DFT results

MACE-MPA-0 (machine-learned potential) predicts that Hf7Ru (space group I4/mmm) (remark: doubtful: it relaxed to a cell whose proportions differ from the given one's by over 8%) has a conventional cell volume of 332.0 Å³ and a number of atoms in the cell of 16.
HSE06 gives ZnGaGeN3 (space group Pna21) a cell volume of 545.3 Å³ and a number of formula units Z of 8.
r²SCAN predicts that InAl$_{3}$P$_{3}$Sb (space group P3m1) has a cell volume (8 atoms) of 191.0 Å³ and a volume per atom of 23.88 Å³.
r²SCAN predicts that ScNiAl (space group Imma) has a cell volume of 184.2 Å³ and a number of formula units Z of 4.
r²SCAN gives wurtzite zinc(II) sulfide (space group P6$_{3}$mc) a unit cell volume (Z = 2) of 78.27 Å³.
r²SCAN gives FeIr4 (space group I4/m) (remark: not the ground state) a unit-cell volume of 138.9 Å³ and a number of atoms in the cell of 10.
r²SCAN gives Pt$_{3}$Ni$_{2}$Al$_{3}$ (space group P4mm) a unit-cell volume (8 atoms) of 109.7 Å³.
r²SCAN gives RaMnPoO$_{6}$ (space group P312) a unit-cell volume (Z = 1) of 144.2 Å³.
OFR2 predicts that BaTiSn$_{2}$O$_{6}$ (space group P4mm) (remark: doubtful: it relaxed to a cell whose proportions differ from the given one's by over 8%) has a unit-cell volume (10 atoms) of 136.6 Å³.
PBE gives Ga$_{3}$P$_{2}$Sb (space group P3m1) a cell volume V (6 atoms) of 144.6 Å³.
r²SCAN gives Mg$_{2}$Sn$_{5}$Te$_{8}$ (space group P$\bar{3}$m1) a unit-cell volume of 500.7 Å³, a number of formula units Z of 1 and a volume per atom of 33.38 Å³.
BEEF-vdW gives GeAs2Te4 (space group C2/m) a volume of the conventional unit cell (Z = 2) of 414.0 Å³ and a volume per atom of 29.57 Å³.
r2SCAN+rVV10 gives cadmium diphosphide (CdP$_{2}$) (space group Pna2$_{1}$) a volume of the unit cell (12 atoms) of 277.1 Å³ and a volume per atom of 23.09 Å³.
r²SCAN predicts that CdZn$_{4}$S$_{2}$Te$_{3}$ (space group R3m) has a unit cell volume (hexagonal axes) of 782.0 Å³, a number of atoms in the cell of 30 and a volume per atom of 26.07 Å³.
vdW-DF-cx predicts that TaGe (space group F$\bar{4}$3m) has a conventional cell volume (8 atoms) of 194.5 Å³ and a volume per atom of 24.31 Å³.
PBE predicts that Ga4Sb3Bi (space group P-4m2) has a conventional cell volume (8 atoms) of 247.3 Å³.
r²SCAN predicts that V$_{2}$NiPt$_{5}$ (space group P4/mmm) has a cell volume V (8 atoms) of 113.8 Å³.
r²SCAN gives LuSc(BO$_{3}$)$_{2}$ (space group R$\bar{3}$) a unit-cell volume (hexagonal axes) of 318.6 Å³ and a number of atoms in the cell of 30.
SevenNet-0 (machine-learned potential) gives Sc2SnN (space group R-3m) a cell volume (hexagonal axes) of 206.9 Å³ and a number of atoms in the cell of 12.
PBEsol predicts that elemental manganese (Mn) (space group Fm$\bar{3}$m) has a conventional cell volume (4 atoms) of 41.43 Å³.
PBEsol predicts that Ti$_{3}$Nb$_{2}$VGeSi$_{2}$ (space group Amm2) has a unit cell volume of 275.8 Å³ and a number of atoms in the cell of 18.
MACE-MPA-0+D3(BJ) (machine-learned potential) predicts that KZrO$_{3}$ (space group C2/m) has a cell volume V (20 atoms) of 296.8 Å³.
MACE-MPA-0 (machine-learned potential) predicts that Ba$_{2}$SrZr$_{3}$O$_{9}$ (space group P3m1) has a cell volume V of 228.3 Å³ and a number of formula units Z of 1.
vdW-DF-cx gives Zn$_{4}$SnSiO$_{8}$ (space group F$\bar{4}$3m) a unit cell volume (56 atoms) of 607.0 Å³ and a volume per atom of 10.84 Å³.
HSE06 predicts that La$_{3}$YLu$_{2}$Se$_{3}$S$_{3}$ (space group Cm) has a conventional cell volume of 573.3 Å³, a number of formula units Z of 2 and a volume per atom of 23.89 Å³.
PET-OMat-S (machine-learned potential) gives dipotassium selenide (K$_{2}$Se) (space group Fdd2) a conventional cell volume of 895.0 Å³, a number of formula units Z of 8 and a volume per atom of 37.29 Å³.
PBE predicts that SnSiO$_{4}$ (space group C222$_{1}$) has a conventional cell volume of 418.8 Å³ and a number of formula units Z of 4.
r²SCAN predicts that Cd$_{7}$In$_{5}$ (space group C2/m) has a volume of the unit cell of 590.2 Å³, a number of formula units Z of 2 and a volume per atom of 24.59 Å³.
r²SCAN gives dimagnesium silicate (Mg$_{2}$SiO$_{4}$) (space group I$\bar{4}$) a volume of the conventional unit cell of 173.0 Å³ and a number of formula units Z of 2.
PBE predicts that copper thiochromite (CuCr$_{2}$S$_{4}$) (space group C2/m) (remark: not the ground state) has a conventional cell volume of 214.6 Å³ and a number of formula units Z of 2.
LDA predicts that HfTaV$_{4}$ (space group F$\bar{4}$3m) has a volume of the unit cell (Z = 4) of 352.6 Å³.
r²SCAN gives Hg2Pd5Pa (space group P4/mmm) a unit-cell volume (Z = 1) of 140.8 Å³.